{"formula": "PdTe (palladium telluride)", "sg": "No. 166", "xc": "r2SCAN+rVV10", "number of electrons in occupied 4d states per Pd atom": 9.2, "occupied Pd 4d band centre relative to E_F [eV]": -3.28, "number of electrons in occupied 5s states per Te atom": 1.8, "occupied Te 5s band centre relative to E_F [eV]": -11.56, "number of electrons in occupied 5p states per Te atom": 4.1, "occupied Te 5p band centre relative to E_F [eV]": -3.34}
{"formula": "Sc2S2ICl", "sg": "Pmm2", "xc": "r2SCAN+rVV10", "number of electrons in occupied 3d states per Sc atom": 1.6, "number of electrons in occupied 3p states per S atom": 4.8, "sulfur 3p band centre (filled states only, valence band top at zero) [eV]": -2.43, "number of electrons in occupied 5p states per I atom": 5.3, "iodine 5p band centre (filled states only, valence band top at zero) [eV]": -1.53, "number of electrons in occupied 3p states per Cl atom": 5.5}
{"formula": "W4Mo3", "sg": "I4/mmm", "xc": "r2SCAN", "number of electrons in occupied 5d states per W atom": 4.9, "occupied W 5d band centre relative to E_F [eV]": -3.19, "number of electrons in occupied 4d states per Mo atom": 5.2, "occupied Mo 4d band centre relative to E_F [eV]": -3.07}
{"formula": "La3Pd2Zn2Si4 (lanthanum palladium zinc silicide)", "sg": "No. 71", "xc": "r2SCAN", "number of electrons in occupied 3d states per Zn atom": 9.9, "occupied Zn 3d band centre relative to E_F [eV]": -7.74, "number of electrons in occupied 3p states per Si atom": 3.2, "occupied Si 3p band centre relative to E_F [eV]": -2.71}
{"formula": "La5PdAg2 intermetallic", "sg": "No. 55", "xc": "r2SCAN", "number of electrons in occupied 5d states per La atom": 2.3, "occupied La 5d band centre relative to E_F [eV]": -1.39, "number of electrons in occupied 4f states per La atom": 0.1, "occupied La 4f band centre relative to E_F [eV]": -1.42, "number of electrons in occupied 4d states per Pd atom": 9.1, "occupied Pd 4d band centre relative to E_F [eV]": -3.64}
{"formula": "Ag11Sb3 (silver antimonide)", "sg": "No. 38", "xc": "r2SCAN", "number of electrons in occupied 4d states per Ag atom": 9.9, "occupied Ag 4d band centre relative to E_F [eV]": -5.01, "number of electrons in occupied 5s states per Sb atom": 1.8, "occupied Sb 5s band centre relative to E_F [eV]": -9.59, "number of electrons in occupied 5p states per Sb atom": 3.9, "occupied Sb 5p band centre relative to E_F [eV]": -3.56}
{"formula": "LaAg(CO3)2", "sg": "C2/c", "xc": "r2SCAN", "number of electrons in occupied 4d states per Ag atom": 9.9, "silver 4d band centre (filled states only, valence band top at zero) [eV]": -1.53, "number of electrons in occupied 5d states per La atom": 1.1, "lanthanum 5d band centre (filled states only, valence band top at zero) [eV]": -4.52, "number of electrons in occupied 4f states per La atom": 0.2, "lanthanum 4f band centre (filled states only, valence band top at zero) [eV]": -3.01}
{"formula": "Y2TiRh4Ge3 (yttrium titanium rhodium germanide)", "sg": "No. 115", "xc": "r2SCAN", "number of electrons in occupied 4s states per Ge atom": 1.3, "occupied Ge 4s band centre relative to E_F [eV]": -9.51, "number of electrons in occupied 4p states per Ge atom": 2.9, "occupied Ge 4p band centre relative to E_F [eV]": -3.64}
{"formula": "KCm2F8", "sg": "No. 12", "xc": "r2SCAN", "number of electrons in occupied 2p states per F atom": 5.5, "occupied F 2p band centre relative to E_F [eV]": -2.82}
{"formula": "Ti3Mn2Ge3 (titanium manganese germanide)", "sg": "No. 193", "xc": "r2SCAN", "number of electrons in occupied 4p states per Ge atom": 3.3, "occupied Ge 4p band centre relative to E_F [eV]": -3.69}
{"formula": "Cu2Zn5Ga12", "sg": "C2/m", "xc": "r2SCAN", "number of electrons in occupied 3d states per Cu atom": 9.7, "occupied Cu 3d band centre relative to E_F [eV]": -3.84, "number of electrons in occupied 3d states per Zn atom": 9.9, "occupied Zn 3d band centre relative to E_F [eV]": -7.88, "number of electrons in occupied 4s states per Ga atom": 1.2, "occupied Ga 4s band centre relative to E_F [eV]": -6.45}
{"formula": "Ag6ZnGa8 intermetallic", "sg": "No. 148", "xc": "r2SCAN", "number of electrons in occupied 4p states per Ga atom": 2.2, "occupied Ga 4p band centre relative to E_F [eV]": -4.01}
{"formula": "RhPt3Zn4 intermetallic", "sg": "No. 123", "xc": "r2SCAN", "number of electrons in occupied 4d states per Rh atom": 8.8, "occupied Rh 4d band centre relative to E_F [eV]": -2.39, "number of electrons in occupied 5d states per Pt atom": 9.3, "occupied Pt 5d band centre relative to E_F [eV]": -3.66, "number of electrons in occupied 3d states per Zn atom": 10, "occupied Zn 3d band centre relative to E_F [eV]": -7.48}
{"formula": "Rb2LiTiCl6 (rubidium lithium titanium chloride)", "sg": "No. 12", "xc": "r2SCAN+U+rVV10", "number of electrons in occupied 4p states per Rb atom": 6.0, "rubidium 4p band centre (filled states only, valence band top at zero) [eV]": -10.20, "number of electrons in occupied 3d states per Ti atom": 2.4, "number of electrons in occupied 3p states per Cl atom": 5.6, "chlorine 3p band centre (filled states only, valence band top at zero) [eV]": -3.02}
{"formula": "Na3La5Cl18 (sodium lanthanum chloride)", "sg": "No. 174", "xc": "r2SCAN+rVV10", "number of electrons in occupied 5d states per La atom": 1.6, "number of electrons in occupied 4f states per La atom": 0.2, "lanthanum 4f band centre (filled states only, valence band top at zero) [eV]": -1.22, "number of electrons in occupied 3p states per Cl atom": 5.5, "chlorine 3p band centre (filled states only, valence band top at zero) [eV]": -1.42}
{"formula": "Sc5Ni2Bi intermetallic", "sg": "No. 140", "xc": "r2SCAN", "number of electrons in occupied 6p states per Bi atom": 4.1, "occupied Bi 6p band centre relative to E_F [eV]": -3.22}